Computed values

CaRhGa3 (space group I4mm) by DFT-r2SCAN -> energy above the ground-state hull 76 meV/atom, cohesive energy (E_coh) 3.80 eV per atom, electronic density of states at the Fermi level N(EF) 0.51 per eV per atom, bare linear specific-heat coefficient γb 6.05 mJ/(mol K²), volumetric mass density 6.14 g/cc